We ran PBEsol on CuAuCdSiTe4 (I-4) and found that its E_f is -0.10 eV/atom.
When TiPt5 (Cmmm) (with the lattice vectors of TiRu5) is calculated with PBEsol, the lowest zone-centre optic mode frequency (negative when imaginary) is 110.1 cm-1.
When Cs2AuAs (Cmcm) is calculated with PBEsol+D3(BJ) (remark: doubtful: it relaxed to a cell whose proportions differ from the given one's by over 8%), the average volume per atom is 31.4 Å3/atom.
We ran r2SCAN+rVV10 with HSE06 band edges on Sn on Bi's site in rhombohedral BiI3 (R-3) and found that its number of unpaired electrons per defect of charge +1 is 0.00, its number of unpaired electrons per defect of charge 0 is 1 and its number of unpaired electrons per defect of charge -1 is 0.00.
In the lab, Cu2CdSiS4 (Pmn21) shows a density of 4.27 g/cm³ (orthorhombic, X-ray density). We ran r²SCAN on Cu2CdSiS4 (Pmn21) and found that its crystallographic density Dx is 4.30 g/cm³, its formation energy ΔEcp relative to the most competing phases is -17 meV per atom and its E_coh is 3.81 eV/atom.
When CuNiO2 (I41/amd) is calculated with r2SCAN+U, the average volume per atom is 9.5 Å3/atom.
In the lab, ZrB2 (P6/mmm) shows a bulk modulus of 218 GPa. When AlB2-type ZrB2 (P6/mmm) is calculated with HSE06+D3, the bulk modulus B0 is 268 GPa.
We ran r²SCAN on Pd12CuAu6 (R-3) and found that its orbital-resolved DOS at EF for Pd 4d (eV⁻¹ per Pd atom) is 1.02, its orbital-resolved DOS at EF for Cu 3d (eV⁻¹ per Cu atom) is 0.26 and its orbital-resolved DOS at EF for Au 5d (eV⁻¹ per Au atom) is 0.20.
When the Cu(BF4)F(100) surface (C2/c) is calculated with r²SCAN, the surface energy σ is 0.19 J m⁻².
We ran r2SCAN+rVV10 shifted to the HSE06 gap on Cs2Ac2NpSe6 (C2/m) and found that its calculated offset of the absorption onset above the band gap is 0.20 eV, its direct absorption edge (α = 10 μm⁻¹) is 3.85 eV, its direct contribution to the absorption coefficient at 589 nm is 0.00 per μm and its photovoltaic efficiency limit of a 0.5 μm film from direct optical transitions is 8.0 %.
As measured, CuF2 (P21/c) has a cohesive energy of 3.55 eV per atom (heats of formation) and a density of 4.85 g/cm³. When CuF2 (C2/m) is calculated with r²SCAN, the formation energy relative to the convex hull is 57 meV per atom, the E_coh is 3.66 eV/atom and the crystallographic density Dx is 5.03 g/cm³.
When ZrAgZnSn (Pmmm) is calculated with r²SCAN, the lightness (L*) is 77, the CIELAB a* is -3, the b* is 2 and the metric chroma C*ab is 4.
We ran r2SCAN + spin-orbit coupling on Ga2Te3 (Cc) (remark: The undoped crystal's own electrons and holes change the coefficient by 10 μV/K or more up to 10¹⁸ per cm³ at 900 K, and the second set's often at heavier doping and lower temperature too. Those values hang on the gap, and on giving electrons and holes the same relaxation time. r2SCAN usually makes a gap too narrow. HSE06 gives these bands a gap of 1.15 eV) and found that its σ/τ (undoped, best-conducting axis, 600 K) is 0.0033 ×10¹⁸ per Ω m s, its σ/τ (undoped, best-conducting axis, 900 K) is 0.085 ×10¹⁸ per Ω m s, its undoped electrical conductivity normalised by relaxation time τ (second principal axis, 600 K) is 0.0018 ×10¹⁸ per Ω m s, its undoped electrical conductivity normalised by relaxation time τ (second principal axis, 900 K) is 0.051 ×10¹⁸ per Ω m s, its smallest eigenvalue of the σ/τ tensor at zero doping and 600 K is 0.0012 ×10¹⁸ per Ω m s and its smallest eigenvalue of the σ/τ tensor at zero doping and 900 K is 0.034 ×10¹⁸ per Ω m s.
When glassy SiN:H (34 at.% Si, 28 at.% N and 38 at.% H, ρ = 1.779 g/cm³) is calculated with r2SCAN+rVV10 (remark: a learned potential made the glass; this method failed its lab check; its conductivities tend to be low), the κAF at room temperature is 0.491 W/m·K and the thermal diffusivity at room temperature is 0.316 mm²/s.
When Nb3Ru (Pm-3n) is calculated with r2SCAN+rVV10, the average volume per atom is 16.9 Å3/atom.
When C9H13FN6O3 (P-1) is calculated with r2SCAN+rVV10, the shortest H–O distance is 0.98 angstrom, the shortest H–N distance is 1.02 angstrom, the shortest C–H distance is 1.08 angstrom, the shortest C–O distance is 1.25 angstrom, the shortest C–N distance is 1.32 angstrom and the shortest C–F distance is 1.34 angstrom.
When Ca2MgTe3 (P-3m1) is calculated with SCAN+rVV10, the average volume per atom is 30.1 Å3/atom.
When Sc2HfIn3 (P4/mmm) is calculated with r2SCAN+SOC, the average volume per atom is 21.8 Å3/atom.
When ThMg3Rh4 (R-3m) is calculated with r²SCAN, the dip position in the reflection spectrum is 700 nm and the reflectance at the dip is 53 %.
We ran r2SCAN+rVV10 on C30H22N2 (P-1) and found that its mean Bader atomic volume of carbon is 10.8 Å³, its mean Bader atomic volume of hydrogen is 6.5 Å³ and its mean Bader atomic volume of nitrogen is 10.9 Å³.
We ran r²SCAN on HfTaSi (Fmmm) and found that its average volume per atom is 17.1 Å3/atom.
When RbGaSnF6 (P3) is calculated with r²SCAN, the formation energy relative to the convex hull is 33 meV per atom, the E_coh is 4.13 eV/atom, the crystallographic density Dx is 4.38 g/cm³ and the formation energy E_f calculated with spin–orbit coupling (SOC) is -2.781 eV/atom.
We ran r²SCAN on Ti3NbN4 (Pm-3m) and found that its Drude plasma energy is 8.4 eV, its rms electron speed at EF is 0.78 ×10⁶ m/s, its spin-summed density of states at the Fermi energy is 0.43 per eV per atom, its electron–phonon mass-enhancement parameter λ is 1.21, its transport e-ph coupling strength (λtr) is 1.79 and its energy below which phonons contribute 50% of the transport coupling constant λtr is 20 meV.
We ran r²SCAN on Ba2SrTeO6 (R-3) and found that its crystallographic density Dx is 6.12 g/cm³.